NaBiCr2O8 [I-4m2] by r²SCAN shifted to the HSE06 gap -> refractive index at long wavelengths 2.23, electronic permittivity 4.95, refractive index at 589 nm 2.34, birefringence at long wavelengths 0.213, birefringence at 589 nm 0.253, Abbe number 14
Cs3PmSb2O6 [P-3m1] by r²SCAN shifted to the HSE06 gap -> refractive index at long wavelengths 1.88, electronic permittivity 3.55, refractive index at 589 nm 1.94, birefringence at long wavelengths 0.070, birefringence at 589 nm 0.084, Abbe number 22